Simulation summary

r²SCAN+SOC run on trigonal La3YS6 [P3m1] finished: unit cell volume (10 atoms) = 260.5 Å³
PBEsol run on monoclinic Ca2Pd6Ga [C2/m] finished: unit cell volume (18 atoms) = 317.4 Å³
rVV10 run on triclinic C16H14IN3Se2 [P1] (remark: doubtful: the cell isn't fully relaxed) finished: unit cell volume = 417.2 Å³, number of formula units Z = 1
r2SCAN run on monoclinic Ca3YSc8O16 [Pm] finished: unit cell volume = 328.2 Å³, number of formula units Z = 1
r2SCAN run on orthorhombic In3Sn [Cmmm] finished: unit cell volume = 213.1 Å³, number of formula units Z = 2
PET-OMat-S (machine-learned potential) run on spinel ZnGa2O4 [Fd-3m] finished: unit cell volume (56 atoms) = 606.3 Å³, volume per atom = 10.83 Å³
r²SCAN+rVV10 run on monoclinic KNa3Ga4Te8 [C2] finished: unit cell volume = 1036 Å³, number of formula units Z = 2
PBEsol run on rhombohedral FeRuCo6Si8 [R3] finished: unit cell volume (hexagonal axes, 48 atoms) = 524.5 Å³
r2SCAN run on monoclinic Tl2PdF4 [C2/m] finished: unit cell volume = 266.6 Å³, number of formula units Z = 2, volume per atom = 19.04 Å³
PET-OMat-S (machine-learned potential) run on wurtzite CdS [P63mc] finished: unit cell volume (4 atoms) = 104.7 Å³, volume per atom = 26.18 Å³
r2SCAN run on β-BaZn2As2 [I4/mmm] finished: unit cell volume = 230.4 Å³, number of formula units Z = 2
PBE+D3 run on hexagonal ZnSnN2 [P-6m2] finished: unit cell volume (Z = 1) = 61.05 Å³
r2SCAN run on monoclinic Rb2SrCd2S4 [C2/m] finished: unit cell volume (Z = 2) = 521.5 Å³
r2SCAN run on BaGeN2 [I-42d] finished: unit cell volume (Z = 4) = 252.3 Å³
LDA run on tetragonal YScAl2N4 [I-4m2] finished: unit cell volume = 170.1 Å³, number of atoms in the cell = 16, volume per atom = 10.63 Å³
r²SCAN+rVV10 run on monoclinic AgCuIn2Te2S2 [C2] finished: unit cell volume = 427.7 Å³, number of formula units Z = 2, volume per atom = 26.73 Å³
GFN1-xTB (tight binding) run on orthorhombic SiGe [Pmma] finished: unit cell volume = 92.39 Å³, number of atoms in the cell = 4
LDA run on In4GeSb2S [I-42m] finished: unit cell volume = 475.5 Å³, number of atoms in the cell = 16
r2SCAN run on monoclinic Ti4C3 [C2/m] finished: unit cell volume (14 atoms) = 162.4 Å³
BEEF-vdW run on orthorhombic Nb5Pb [Cmmm] finished: unit cell volume = 229.6 Å³, number of atoms in the cell = 12
r2SCAN run on fluorite-type SrF2 finished: unit cell volume (12 atoms) = 194.8 Å³, volume per atom = 16.23 Å³
r2SCAN run on tetragonal W2Al [P4/nmm] finished: unit cell volume (6 atoms) = 92.88 Å³
WC run on tetragonal Cu3Se2 [P4mm] finished: unit cell volume = 81.47 Å³, number of formula units Z = 1
PBEsol run on TiNbN2 [P-6m2] finished: unit cell volume = 40.40 Å³, number of formula units Z = 1
LDA run on orthorhombic KNaCa2F2Br4 [Amm2] finished: unit cell volume = 509.2 Å³, number of formula units Z = 2, volume per atom = 25.46 Å³
r²SCAN+rVV10 run on monoclinic C17H14BFN2O2 [P21] finished: unit cell volume (Z = 2) = 702.3 Å³, volume per atom = 9.490 Å³
r²SCAN+rVV10 run on C7H3CdNO4 [P21/c] finished: unit cell volume = 664.3 Å³, number of atoms in the cell = 64
r²SCAN+rVV10 run on NbSe2Cl2 [P-1] finished: unit cell volume (Z = 2) = 237.7 Å³
r2SCAN run on tetragonal Zr4RhGa [P4/mcc] finished: unit cell volume (12 atoms) = 241.9 Å³
r2SCAN run on MnCoAl [P4/nmm] finished: unit cell volume (6 atoms) = 68.67 Å³, volume per atom = 11.45 Å³
CHGNet 0.3.0 (machine-learned potential) run on tetragonal Bi2O2Te [I4/mmm] finished: unit cell volume (10 atoms) = 209.7 Å³
PBEsol run on cubic YCuZn2 [Fm-3m] finished: unit cell volume = 264.6 Å³, number of atoms in the cell = 16